ZnSn(BO₃)₂ in R3̄; r²SCAN; d_NN(B–O) 1.38 Å; d_NN(Sn–O) 2.07 Å; d_NN(Zn–O) 2.12 Å
Ba-Ag-In compound Ba₂Ag₃In₆ in P6̄2m; r²SCAN; d_NN(Ag–In) 2.77 Å; d_NN(Ba–Ag) 3.61 Å
Ca-Mg-Ag compound CaMg₇Ag₅ in Imm2; r²SCAN; d_NN(Ag–Ag) 2.79 Å; d_NN(Mg–Ag) 2.79 Å; d_NN(Ca–Mg) 3.27 Å
ZrTi2Ge in Cmcm; r²SCAN; d_NN(Ti–Ti) 2.72 Å; d_NN(Ti–Ge) 2.75 Å; d_NN(Zr–Ge) 2.82 Å
BaGdO₃ (barium gadolinium oxide) in R3̄c; r²SCAN; d_NN(Gd–O) 2.22 Å; d_NN(Ba–O) 2.71 Å
La2Ni3RhAs4 in P-4m2; r²SCAN; d_NN(Ni–As) 2.39 Å; d_NN(Rh–As) 2.51 Å; d_NN(La–As) 3.19 Å
VPN₃ in Amm2; r²SCAN; d_NN(P–N) 1.61 Å; d_NN(V–N) 1.93 Å
BiMn₂InO₆ (bismuth manganese indium oxide) in R3; r2SCAN+U; d_NN(Mn–O) 1.91 Å; d_NN(In–O) 2.16 Å; d_NN(Bi–O) 2.36 Å
Ba₃In₂I₈ (barium indium iodide) in C2/m; r2SCAN+rVV10; d_NN(In–I) 3.24 Å; d_NN(Ba–I) 3.41 Å
KBrF in I4/mmm; r2SCAN+rVV10; d_NN(Br–Br) 2.37 Å; d_NN(Br–F) 2.48 Å; d_NN(K–F) 2.58 Å
K₄P₂₁I in Cmcm; r2SCAN+rVV10; d_NN(P–P) 2.14 Å; d_NN(K–P) 3.18 Å; d_NN(K–I) 3.61 Å
Ca-Ni-Ir-Sn compound Ca₂NiIrSn₂ in Ibam; r²SCAN; d_NN(Ni–Sn) 2.58 Å; d_NN(Ir–Sn) 2.69 Å; d_NN(Ca–Ir) 3.06 Å
Li₂Ni₁₂P₇ (lithium nickel phosphide) in P6̄; r²SCAN; d_NN(Ni–P) 2.15 Å; d_NN(Li–P) 2.72 Å
Gd₂Ir₃Ge₅ (gadolinium iridium germanide) in Ibam; r²SCAN; d_NN(Ir–Ge) 2.38 Å; d_NN(Gd–Ge) 2.97 Å
TaBr₂Cl₂ in Immm; r2SCAN+rVV10; d_NN(Ta–Cl) 2.31 Å; d_NN(Ta–Br) 2.56 Å
Mo-Ni-Zn compound MoNi₆Zn in P4/mmm; r²SCAN; d_NN(Mo–Ni) 2.50 Å; d_NN(Ni–Ni) 2.50 Å; d_NN(Ni–Zn) 2.52 Å